Within PET-OMat-S (machine-learned potential), a Pb-on-Sn substitution (site 2 of 3) in Ca2RhIr3Sn4 (C222) (on 1 of 12 sublattice sites) is found to have a ΔE_sub of 1.04 eV.

Nb6Mo5Mn (Immm) was studied in r²SCAN, where its Fermi-level DOS projected onto Nb 4d orbitals (per eV per Nb atom) equals 0.46, its Fermi-level DOS projected onto Mo 4d orbitals (per eV per Mo atom) equals 0.51 and its Fermi-level DOS projected onto Mn 3d orbitals (per eV per Mn atom) equals 0.95.

Hf2Co2Pt2ZnAl (P-4m2) was studied in r²SCAN, where its G equals 70.4 GPa, its Young modulus equals 187 GPa, its Poisson ratio equals 0.33, its ρ_calc equals 13.1 g/cm³, its bulk modulus B equals 179 GPa and its Ranganathan–Ostoja-Starzewski anisotropy index equals 0.88.

Cs2K4Cu2O5 (C2/m) was studied in r²SCAN, where its Cu–O nearest-neighbor distance equals 1.83 Å, its K–O nearest-neighbor distance equals 2.61 Å and its Cs–O nearest-neighbor distance equals 3.00 Å.

Holes in Ba2TaN3 (C2/c) was studied in r2SCAN with spin–orbit coupling, where its Seebeck coefficient at 900 K and a carrier concentration of 1e+18 cm⁻³ equals 826 uV/K, its Seebeck coefficient at 900 K and a carrier concentration of 1e+19 cm⁻³ equals 628 uV/K, its Seebeck coefficient at 900 K and a carrier concentration of 1e+20 cm⁻³ equals 429 uV/K and its Seebeck coefficient at 900 K and a carrier concentration of 1e+21 cm⁻³ equals 233 uV/K.

Within r²SCAN, LaPd2InGa2 (P-3m1) is found to have a R(450 nm) of 40 %, a R(550 nm) of 51 %, a R(633 nm) of 55 % and a R(650 nm) of 56 %.

Li12Mn2O9 (P1) was studied in r2SCAN+U shifted to the HSE06 gap, where its calculated onset energy in excess of the band gap Eg equals 0.08 eV, its direct-transition absorption onset at α = 10 × 10⁴ cm⁻¹ equals 4.75 eV, its α at 589 nm (direct transitions only) equals 0.00 per μm and its limiting efficiency of a 0.5-micrometre-thick solar cell based on the direct absorption spectrum equals 8.8 %.

Within r²SCAN, MgMnTe4 (P21/c) is found to have a largest local moment of 4.43 μ_B, a magnetisation μ0M of 0.00 T and an energy change from FM to the most stable non-FM ordering of -49 meV per magnetic atom.

LiNbO3-type PbZnO3 was studied in r²SCAN, where its 298 K rms displacement ⟨u_c²⟩^(1/2) of lead atoms equals 0.073 Å, its rms displacement of Pb perpendicular to c at 298 K equals 0.062 Å, its 298 K rms displacement ⟨u_c²⟩^(1/2) of zinc atoms equals 0.097 Å, its rms displacement of Zn perpendicular to c at 298 K equals 0.079 Å, its 298 K rms displacement ⟨u_c²⟩^(1/2) of oxygen atoms equals 0.093 Å and its rms displacement of O perpendicular to c at 298 K equals 0.078 Å.

Fe6IrSi (P4/mmm) was studied in r²SCAN, where its atomic volume equals 12.1 Å^3/atom.

Within RPA+ on r2SCAN's orbitals, S-vacancy-assisted migration of S-site Cl in MoS2 (bulk 2H, 1+ charge state) (remark: In r2SCAN, at the highest saddle, a mostly empty level lies below the host's valence edge, so the defect may not quite hold this charge there; this method missed its lab check) is found to have an E_mig (within the (0 0 1) plane) of 2.93 eV.

Within HSE, ScAsTe3 (P21/m) is found to have a calculated lowest direct bandgap of 1.09 eV.

Within r²SCAN, Sr3GaSn3 (C2/m) is found to have a n(Ga 4s) per atom summed over filled states of 1.3, a barycentre of the filled part of the Ga 4s band referenced to the Fermi energy of -6.60 eV, a n(Ga 4p) per atom summed over filled states of 2.4, a barycentre of the filled part of the Ga 4p band referenced to the Fermi energy of -3.20 eV, a n(Sn 5s) per atom summed over filled states of 1.6 and a barycentre of the filled part of the Sn 5s band referenced to the Fermi energy of -7.36 eV.

Rb2BaMo2O8 (R-3m) was studied in r2SCAN with spin–orbit coupling, where its spin-orbit-induced spin splitting in the valence band equals 0.00 meV, its valence-band spin-splitting coefficient α equals 0.00 eV Å, its conduction-electron spin splitting equals 0.00 meV and its conduction band spin splitting parameter αc equals 0.00 eV Å.

Within r²SCAN, amorphous silver-germanium-antimony-selenium (10 at.% Ag, 12 at.% Ge, 18 at.% Sb and 60 at.% Se) (remark: a learned potential made the glass) is found to have a DC dielectric constant of 16.9.

HfRu on 3C-SiC(110) was studied in r2SCAN with HSE06 band edges (remark: this method failed its lab check), where its n-type Schottky barrier height equals -0.08 eV and its p-type Schottky barrier height equals 2.30 eV.

CaHfIrO6 (P-31c) was studied in r2SCAN and HSE06, where its εs equals 19.9.

YbBi2O4I (P4/mmm) was studied in HSE, where its calculated band gap Eg equals 2.22 eV.

A Ti-on-Al substitution in wurtzite AlSb (P63mc) was studied in HSE, where its (+/0) charge transition level above the VBM equals 0.01 eV, its (+/0) charge transition level below the CBM equals 1.63 eV, its (0/-) charge transition level above the VBM equals 0.86 eV and its (0/-) charge transition level below the CBM equals 0.78 eV.

Within r2SCAN+U, at 300 K with vibrations, CoMn2O4 (I41/amd) is found to have a vibrationally corrected r²SCAN+U equilibrium volume at 300 K of 11.01 Å^3/atom.

Mg2GeSn3O6 (Cm) (same cell size and shape as Mg2CdSn3O6) was studied in r²SCAN, where its electron effective mass m* equals 0.70 m_0.

Holes in K3NaP2O6F2 (P-3m1) was studied in HSE06 with spin–orbit coupling, where its Seebeck coefficient at 900 K and a carrier concentration of 1e+18 cm⁻³ equals 779 uV/K, its Seebeck coefficient at 900 K and a carrier concentration of 1e+19 cm⁻³ equals 580 uV/K, its Seebeck coefficient at 900 K and a carrier concentration of 1e+20 cm⁻³ equals 382 uV/K and its Seebeck coefficient at 900 K and a carrier concentration of 1e+21 cm⁻³ equals 186 uV/K.

RbAgTl2BrCl3 (Pm) was studied in RS-DDH, where its calculated band gap Eg equals 4.57 eV.

Within r²SCAN, SrAgTe2S4 (I-42m) is found to have a resistivity–mean free path product along the worst axis of 44.3 ×10⁻¹⁶ Ω m².

Within HSE, HfFeNiSi2 (I-4m2) (-2.4% uniaxial strain along [001]) is found to have a min. optical phonon freq. at Γ (imag. as negative) of 137.0 cm-1.

Within r²SCAN, Ba6ZrO8 (Fm-3m) is found to have a lattice contribution to the thermal conductivity along a at 300 K (Boltzmann transport, r2SCAN functional) of 1.81 W/m-K, a lattice thermal cond. κ_latt ∥ b (T = 300 K, r2SCAN, Boltzmann eq.) of 1.81 W/m-K, a c-axis κ_lat at 300 K from first-principles Boltzmann transport (r²SCAN) of 1.81 W/m-K, a phonon mean free path at 50% cumulative lattice thermal conductivity at 300 K (BTE, r2SCAN) of 8.7 nm, a direction-averaged phonon thermal conductivity of the isotopically pure crystal at 300 K from the Boltzmann transport equation with r2SCAN of 1.81 W/m-K and a 4-phonon to total scattering rate ratio for heat-carrying modes (phonon BTE, r2SCAN, 300 K) of 12.9 %.

W3Fe5 (P4/mmm) was studied in MACE-MPA-0 (machine-learned potential), where its min. optical phonon freq. at Γ (imag. as negative) equals 65.12 cm-1.

Sn7S2Se2Te3 (R-3m) was studied in PET-OMat-S (machine-learned potential) (remark: without LO-TO splitting), where its highest-frequency Γ mode without LO–TO splitting equals 200 cm-1.

Within r²SCAN, Sr2Ag4In5 (Fmmm) is found to have an ε2 at 3 eV excluding the intraband (Drude) term of 8.5 and an ε2 at 5 eV excluding the intraband (Drude) term of 3.3.

Within r²SCAN, Ag4In (I4/m) is found to have a Fermi-level density of states of 0.27 per eV per atom.

A Cu-on-As substitution (8-fold site) in NbAs2 (C2/m) (on 1 of 24 sublattice sites) was studied in HSE, where its calculated E_LUMO − E_HOMO equals 0.000 eV.

Within r²SCAN, Ti2CrIr (Fm-3m) is found to have a G of 86.2 GPa, a Young modulus of 224 GPa, a Poisson ratio of 0.30, a ρ_calc of 9.79 g/cm³, a bulk modulus B of 188 GPa and a Ranganathan–Ostoja-Starzewski anisotropy index of 0.05.